First-principles data

Crystal, Space group, Functional, Result
MgAl2Ge2, P-3m1, r2SCAN, conventional cell volume (Z = 1) 98.15 Å³
LaAuS2, No. 166, PET-OMAD-S (machine-learned potential), unit-cell volume (hexagonal axes) 365.6 Å³; number of formula units Z 3; volume per atom 30.46 Å³
RuCrCN, No. 187, PBEsol, unit cell volume (Z = 2) 70.48 Å³; volume per atom 8.810 Å³
LaSCl, R-3m, r²SCAN+rVV10, unit cell volume (hexagonal axes) 481.7 Å³; number of atoms in the cell 18; volume per atom 26.76 Å³
YScSi2O7, No. 5, PBEsol, cell volume V (Z = 2) 266.0 Å³
AgGe3SbTe5, No. 160, r²SCAN+rVV10, unit cell volume (hexagonal axes) 815.7 Å³; number of formula units Z 3
SrLa2Ga3, No. 123, r²SCAN+SOC, unit-cell volume (Z = 1) 165.9 Å³
PTeSe, No. 12, PET-OMAD-S (machine-learned potential), conventional cell volume (12 atoms) 278.4 Å³; volume per atom 23.20 Å³
Bi2Se2Te, No. 71, r²SCAN+rVV10, cell volume 333.6 Å³; number of formula units Z 2
MoAu3, No. 166, MACE-MPA-0 (machine-learned potential), volume of the unit cell (hexagonal axes) 207.2 Å³; number of atoms in the cell 12
Zr2Sn, No. 140, PBEsol, conventional cell volume 266.3 Å³; number of formula units Z 4
C10H4F2O2S, No. 62, r²SCAN+rVV10, unit cell volume (Z = 4) 828.4 Å³; volume per atom 10.90 Å³
MgCu2SnTe3Se, No. 8, SevenNet-0 (machine-learned potential), volume of the conventional unit cell (Z = 2) 468.8 Å³
BaRh2Sb, No. 166, MACE-MPA-0 (machine-learned potential), volume of the unit cell (hexagonal axes) 308.5 Å³; number of atoms in the cell 12
WNbSe2Te2, No. 156, rev-vdW-DF2, volume of the conventional unit cell 285.2 Å³; number of atoms in the cell 12
Ti3Si, Fm-3m, optB86b-vdW, unit cell volume (16 atoms) 244.1 Å³; volume per atom 15.25 Å³
Ca2AlTaO6, P21/c, r²SCAN+D4, conventional cell volume 220.0 Å³; number of atoms in the cell 20; volume per atom 11.00 Å³
NbW3Al4, Pm, OFR2, unit cell volume 123.6 Å³; number of formula units Z 1; volume per atom 15.45 Å³
NbHfB2, No. 38, MACE-MPA-0 (machine-learned potential), cell volume (Z = 2) 97.16 Å³; volume per atom 12.15 Å³
Bi5SbS4Te5, No. 156, PET-OMat-S+D3(BJ) (machine-learned potential), cell volume (15 atoms) 444.5 Å³
Cu4PtAl5, No. 123, HSE06, unit cell volume (Z = 1) 136.4 Å³
MnPt2Cu, No. 123, r2SCAN, cell volume (4 atoms) 56.36 Å³
Ti2PN, No. 57, r²SCAN+rVV10, cell volume V (80 atoms) 1025 Å³
Nb9Ni4Ga, No. 140, PBE, conventional cell volume (Z = 4) 888.7 Å³